Calculated properties

r²SCAN+rVV10 run on ZrSiTe4 (Cmc21) finished: cell volume V (24 atoms) = 703.2 Å³